DFT results

Compound & Symmetry & Method & ΔE_hull [meV atom⁻¹] & Atomization energy per atom [eV per atom] & Volumetric mass density [g/cm3] \\
\hline
Y2CuTiS5 & Cmc21 & r²SCAN & 67 & 5.31 & 4.43 \\